Q: What does r2SCAN give for CrVO4-type InPO4?
A: The mh* (∥ a) is 1.1 m_e, the hole mass parallel to the c-axis is 2.0 m_e and the m*h,b is 2.5 m_e.

Task: estimate the r2SCAN+rVV10 result for Fr3As2Br9 (P-3m1).
Answer: mh* (ab plane) 2.7 m_e and hole mass parallel to the c-axis 0.58 m_e

Q: What does r2SCAN give for Sm3Ba3NaSi6O20 (Ama2)?
A: The hole mass parallel to the c-axis is 5.4 m_e.

Q: What does r2SCAN+rVV10 give for MnRb2GeS4 (Fddd)?
A: The mh* (∥ a) is 15 m_e, the m*h,b is 24 m_e and the hole mass parallel to the c-axis is 30 m_e.

Task: estimate the r2SCAN result for Lu2Ba3O6 (I4/mmm).
Answer: mh* (ab plane) 1.3 m_e

Q: What does r2SCAN give for CuPbF5 (C2/c)?
A: The mh* (5° from a*) is 0.29 m_e, the m*h,b is 1.8 m_e and the effective hole mass along a direction tilted 5° from the c axis is 2.8 m_e.

Q: What does r2SCAN+rVV10 give for BaSe3 (P21212)?
A: The hole mass parallel to the c-axis is 0.49 m_e, the m*h,b is 0.94 m_e and the mh* (∥ a) is 5.9 m_e.

Task: estimate the r2SCAN+rVV10 result for C4H4CaO6 (C2/c).
Answer: effective hole mass along a direction tilted 3° from the c axis 2.5 m_e, m*h,b 7.7 m_e and mh* (3° from a*) 17 m_e

Task: estimate the r2SCAN+U result for MgMnTiP3O12 (Cc).
Answer: mh* (4° from a*) 2.2 m_e, m*h,b 3.9 m_e and effective hole mass along a direction tilted 4° from the c axis 4.3 m_e

Task: estimate the r2SCAN+rVV10 result for Y2SiCl2 (R-3m).
Answer: mh* (ab plane) 0.67 m_e and hole mass parallel to the c-axis 21 m_e

Task: estimate the r2SCAN+rVV10 result for C6H8O4Zn (P-1).
Answer: effective mass of holes at an angle of 20° to [1−10] 3.1 m_e, effective mass of holes at an angle of 33° to [110] 8.0 m_e and effective mass of holes at an angle of 13° to [101] 14 m_e

Q: What does r2SCAN+rVV10 give for TmNa3Cl6 (R-3)?
A: The mh* (ab plane) is 7.0 m_e and the hole mass parallel to the c-axis is 5.2 m_e.

Q: What does r2SCAN give for TcAg2F6 (P4_2/mnm)?
A: The mh* (ab plane) is 8.5 m_e and the hole mass parallel to the c-axis is 3.6 m_e.

Task: estimate the r2SCAN+U result for UCeO4 (R-3m).
Answer: mh* (ab plane) 18 m_e and hole mass parallel to the c-axis 2.5 m_e

Task: estimate the r2SCAN result for MgV2Se4 (C2/m).
Answer: m*h,b 1.4 m_e, mh* (8° from a*) 1.9 m_e and effective hole mass along a direction tilted 8° from the c axis 2.8 m_e

Task: estimate the r2SCAN result for HfLi2Cs2S4 (C2/m).
Answer: m*h,b 0.52 m_e, mh* (∥ a) 1.3 m_e and effective mass of holes along c* 9.1 m_e

Q: What does r2SCAN give for CeLa2Rb2O6 (C2/m)?
A: The hole effective mass at 14° from the a axis is 2.0 m_e, the m*h,b is 5.2 m_e and the hole effective mass mh* at 14° from the (001) normal is 14 m_e.

Q: What does r2SCAN+rVV10 give for SnCs2Br4Cl2 (C2/m)?
A: The m*h,b is 0.66 m_e and the effective hole mass along a direction tilted 6° from the c axis is 17 m_e.

Q: What does r2SCAN give for GaNa5Ge2 (P2_1/m)?
A: The m*h,b is 0.78 m_e, the hole effective mass mh* at 5° from the (001) normal is 0.88 m_e and the hole effective mass at 5° from the a axis is 2.1 m_e.

Q: What does r2SCAN+U give for Li4Mn3FeB4O12 (P1)?
A: The hole effective mass along [110] is 44 m_e.

Q: What does r2SCAN+rVV10 give for CsGdS2 (R-3m)?
A: The mh* (ab plane) is 0.79 m_e and the hole mass parallel to the c-axis is 4.9 m_e.

Task: estimate the r2SCAN result for CoNaCs2H6 (P-3m1).
Answer: mh* (ab plane) 36 m_e

Task: estimate the r2SCAN+U+rVV10 result for WLiCl6 (P1).
Answer: effective mass of holes at an angle of 6° to [01−1] 7.6 m_e, hole effective mass at 2° from the a axis 16 m_e and effective mass of holes at an angle of 9° to [011] 22 m_e

Task: estimate the r2SCAN result for CaSn(SO4)3 (R3c).
Answer: mh* (ab plane) 22 m_e and hole mass parallel to the c-axis 6.4 m_e